Calculated properties

- tetragonal Au₃IrY₄ [P4/mmm]: DFT (r2SCAN) 4d-projected local density of states at the Fermi level per eV per yttrium atom 0.60, 5d-projected local density of states at the Fermi level per eV per iridium atom 0.62, 5d-projected local density of states at the Fermi level per eV per gold atom 0.087
- Y3Fe5O12 [Ia-3d]: PBE0 calculated E_gap 3.97 eV [measured: band gap = 2.8 eV]
- monoclinic C₅H₄NO₃PSn [P2₁/c]: r²SCAN+rVV10 shifted to the HSE06 gap RI at 589 nm (vibration direction 42° from a) 1.71, RI at 589 nm (along b) 1.89, RI at 589 nm (38° from the c axis) 1.92
- V2Si2O7 [P-1]: DFT (r2SCAN) shear modulus 79 GPa, Young modulus 207 GPa
- monoclinic Ac₂NdNa₃Te₆ [C2/m]: r²SCAN+rVV10 shifted to the HSE06 gap RI at 589 nm (36° from the c axis) 2.70, RI at 589 nm (vibration direction 47° from a) 2.88, RI at 589 nm (along b) 2.89
- monoclinic CuCs₂AsO₄ [P2₁/m]: DFT (r2SCAN) electron band mass 0.64 m₀
- cubic Cr₄InAgSe₈ (110) surface [F4̄3m], terminated by half a layer of Se, with Cr beneath, from the bulk band edges: hybrid DFT (HSE06) E_vac − E_VBM 5.54 eV
- ZrTiNi2 [R-3m]: DFT (r2SCAN) plasma frequency 2.86 eV, Fermi velocity v_F (rms) 2.93 ×10⁵ m/s, ρλ 19.3 ×10⁻¹⁶ Ω m², ω_p,min 2.69 eV, ω_p,max 2.94 eV, ρ_0λ along the best axis 18.7 ×10⁻¹⁶ Ω m²
- hexagonal InY₂RbSe₄ [P6̄m2]: r²SCAN+SOC valence-band spin-splitting energy 0.00 meV, CB spin splitting 0.00 meV
- orthorhombic AgY₂NaS₄ [Imma]: DFT (r2SCAN) electron band mass 0.66 m₀
- monoclinic C₂₂H₁₈Br₄O₄ [C2/m]: r²SCAN+rVV10 electron DOS mass m_de 4.1 m₀, electron effective density of states (Nc) at 300 K 2.1e+20 cm⁻³, energy of the next conduction band above the lowest one 2.23 eV, effective mass (holes) 1.1 m₀, DOS effective mass m*_DOS (holes) 5.1 m₀, effective DOS N_v (T = 300 K) 2.9e+20 cm⁻³
- monoclinic AlBO₃ [P2₁/c]: DFT (r2SCAN) magnetic moment 0.00 μB per atom
- B1 KCl: DFT (r2SCAN) cohesion energy 3.30 eV per atom [measured: cohesive energy = 3.45 eV per atom (from formation heats)]
- rhombohedral Sn₂Sr₂BaNa₂ [R3̄m]: DFT (r2SCAN) Ba quadrupolar coupling constant C_Q (absolute value) 15.3 MHz, position of the highest-frequency peak in the barium NQR spectrum 7.66 MHz, EFG tensor eigenvalue V_zz for Sr 0.086 ×10²¹ V/m², quadrupole asymmetry parameter for strontium 0.00, Sr quadrupolar coupling constant C_Q (absolute value) 0.633 MHz, position of the highest-frequency peak in the strontium NQR spectrum 0.106 MHz
- orthorhombic MgCaGe [Pnma], Li-on-Ca substitution (Li_Ca), in the growth regime where the defect forms most readily: r²SCAN with HSE06 band edges E_f(q = 0, E_F = E_VBM) 0.19 eV, E_f(q = -1, E_F = E_VBM) 0.19 eV
- triclinic C₂₂H₂₄La₂O₁₆ [P1̄]: r²SCAN+rVV10 elastic constant C11 42.5 GPa, elastic constant C12 6.9 GPa, elastic constant C13 12.2 GPa, elastic constant C22 28.4 GPa, elastic constant C23 15.7 GPa, elastic constant C33 67.3 GPa
- orthorhombic NiGe₂ (110) surface [Cmce], spin polarisation off: DFT (r2SCAN) specific surface energy 0.83 J m-2
- fischesserite (AuAg₃Se₂): HSE06, with r²SCAN's spin-orbit correction calculated bandgap of the photodiode absorber 0.84 eV
- YAG (Al₅Y₃O₁₂) [Ia3̄d], Cr-on-Al substitution (Cr_Al), Wyck. 16a, frac. coords. 0 0 0: r²SCAN with HSE06 band edges number of unpaired electrons in the +3 charge state 0.00, number of unpaired electrons in the +2 charge state 1, number of unpaired electrons in the +1 charge state 2, number of unpaired electrons in the 0 charge state 3, number of unpaired electrons in the -1 charge state 4
- hexagonal AlMoB₄ [P6/mmm]: hybrid DFT (HSE06) electronic density of states near the Fermi level (within about 0.2 eV) 0.289 states/eV per atom
- hexagonal Ti₄GeC₂Se [P6̄m2]: PET-MAD-S 1.6 (machine-learned potential) B_0 136 GPa
- HfZrC [C2/m]: DFT (PBEsol) B_0 137 GPa
- (NH4)2Cd3(SO4)3(OH)2·2H2O [Cmc21]: r²SCAN+rVV10 electron occupation of the 2p subshell per nitrogen atom 4.2, DOS-weighted average of E − E_VBM over occupied N 2p states -7.11 eV, electron occupation of the 1s subshell per hydrogen atom 0.4, DOS-weighted average of E − E_VBM over occupied H 1s states -7.13 eV, electron occupation of the 4d subshell per cadmium atom 10, DOS-weighted average of E − E_VBM over occupied Cd 4d states -5.79 eV
- orthorhombic Li₂OHI [Pnma], Ho-on-Li substitution (Ho_Li): hybrid DFT (HSE06) (remark: 4f levels left out) (2+/+) defect level above the top of the valence band 3.51 eV, (2+/+) defect level below the bottom of the conduction band 1.94 eV, (+/0) defect level above the top of the valence band 4.52 eV, (+/0) defect level below the bottom of the conduction band 0.93 eV, (0/−) defect level above the top of the valence band 5.23 eV, (0/−) defect level below the bottom of the conduction band 0.22 eV
- HoAgTe2 [P-421m], electrons: r²SCAN+SOC (remark: The undoped crystal's own electrons and holes change the coefficient by 10 μV/K or more up to 10¹⁸ per cm³ at 900 K, and the second set's often at heavier doping and lower temperature too. Those values hang on the gap, and on giving electrons and holes the same relaxation time. r2SCAN usually makes a gap too narrow. In the DFT code and without spin-orbit coupling, HSE06 gives these bands a gap of 1.42 eV) largest ratio of power factor to scattering time at 300 K with a thermopower of at least 100 μV/K in magnitude 8.5 ×10¹⁰ W/(m K² s), largest ratio of power factor to scattering time at 600 K with a thermopower of at least 100 μV/K in magnitude 33 ×10¹⁰ W/(m K² s)
- triclinic C₆H₃CsN₂O₆ [P1̄]: r²SCAN+rVV10 mean Bader charge on cesium atoms 0.93 e, mean Bader charge on carbon atoms 0.38 e, mean Bader charge on oxygen atoms -0.77 e, mean Bader charge on nitrogen atoms 0.26 e, mean Bader charge on hydrogen atoms 0.30 e
- orthorhombic HfY₃As₄ [Cmmm]: DFT (r2SCAN) plasma frequency 4.00 eV, Fermi velocity v_F (rms) 8.15 ×10⁵ m/s, ρλ 25.3 ×10⁻¹⁶ Ω m², ω_p,min 3.94 eV, ω_p,max 4.07 eV, ρ_0λ along the best axis 24.6 ×10⁻¹⁶ Ω m²
- tetragonal Mn₅CoN₄ [P4/mmm]: DFT (r2SCAN) volume per atom 10.3 Å3/atom
- chantalite (CaAl₂SiO₈H₄): DFT (r2SCAN) elastic constant C16 -2.5 GPa
- orthorhombic WNb [Cmmm]: DFT (r2SCAN) magnetic moment 0.00 μB per atom
- hexagonal Zn₃Pd₂Y [P6/mmm], in the unit cell of YPd₂Al₃: WC electronic density of states near the Fermi level (within about 0.2 eV) 0.587 states/eV per atom
- tetragonal In₄ZrY₃ [P4/mmm]: DFT (r2SCAN) average Bader volume of Y 18.4 Å3, average Bader volume of Zr 19.6 Å3, average Bader volume of In 32.1 Å3